Ti2Rh (I4/mmm)
functional: SCAN
unit-cell volume: 90.75 Å³
number of atoms in the cell: 6

Au₂NaP₂Rb₃ (Pm, monoclinic)
functional: GGA-PBEsol
volume of the unit cell: 228.6 Å³
number of formula units Z: 1
volume per atom: 28.57 Å³

WB2 (Cmmm)
functional: HISS
unit cell volume (6 atoms): 51.46 Å³
volume per atom: 8.576 Å³

AlGaP₂ (R3̄m, rhombohedral)
functional: DFT-LDA
unit-cell volume (hexagonal axes, 24 atoms): 484.7 Å³

CeK₂O₈P₂ (I4₁/amd, tetragonal)
functional: B3LYP
unit cell volume (52 atoms): 847.6 Å³

Al2S2Se (I41md)
functional: GGA-PBEsol
cell volume V (Z = 4): 479.4 Å³

Na₁₅Pb₄ (I4̄3d, cubic)
functional: r²SCAN
unit cell volume (Z = 4): 2302 Å³

C₅H₄O₂N₂ (P2₁, monoclinic)
functional: r2SCAN+rVV10
cell volume (26 atoms): 242.6 Å³

In₂Ni (Fddd, orthorhombic)
functional: r2SCAN+rVV10
unit cell volume: 863.8 Å³
number of atoms in the cell: 48
volume per atom: 18.00 Å³

FeSbY₃ (Pm3̄m, cubic)
functional: DFT-LDA
volume of the conventional unit cell (5 atoms): 121.4 Å³

ε-Al₈Fe₅
functional: r²SCAN
conventional cell volume (Z = 4): 681.7 Å³

BiIO₄ (Pca2₁, orthorhombic)
functional: vdW-DF-cx
cell volume V (24 atoms): 351.6 Å³

AlGeNi (P4/nmm, tetragonal)
functional: r²SCAN
unit-cell volume (6 atoms): 85.65 Å³
volume per atom: 14.28 Å³

HSbSr (P2₁/m, monoclinic)
functional: r²SCAN
volume of the conventional unit cell: 155.9 Å³
number of atoms in the cell: 6

Ge₇Pb (R3, rhombohedral)
functional: GFN1-xTB (tight binding)
conventional cell volume (hexagonal axes, Z = 3): 572.6 Å³

In₂N₅Sc₂Y (C2/m, monoclinic)
functional: rev-vdW-DF2
unit cell volume: 254.4 Å³
number of atoms in the cell: 20

MoS₆Sn₂ (P3̄1m, trigonal)
functional: r2SCAN+rVV10
volume of the conventional unit cell (9 atoms): 196.8 Å³
volume per atom: 21.87 Å³

Ba₃O₇V₂ (I4/mmm, tetragonal)
functional: r2SCAN+U
cell volume (24 atoms): 337.0 Å³

Zn3SSeTe (Imm2)
functional: PET-OMAD-S (machine-learned potential)
unit cell volume (Z = 2): 276.5 Å³
volume per atom: 23.04 Å³

Fe2Al3 (P-3m1)
functional: r²SCAN
unit cell volume: 73.16 Å³
number of atoms in the cell: 5

GeO₂S₂Si (C2, monoclinic)
functional: SevenNet-l3i5 (machine-learned potential)
unit-cell volume (24 atoms): 471.4 Å³
volume per atom: 19.64 Å³

AuHg₃K (Cmcm, orthorhombic)
functional: r²SCAN
volume of the unit cell (20 atoms): 564.8 Å³
volume per atom: 28.24 Å³

Ag6AlGa3 (Cm)
functional: GGA-PBEsol
conventional cell volume: 328.9 Å³
number of atoms in the cell: 20

Os₇Pr₂₃Tl₄ (P6₃mc, hexagonal)
functional: r²SCAN
unit-cell volume: 2008 Å³
number of atoms in the cell: 68
volume per atom: 29.53 Å³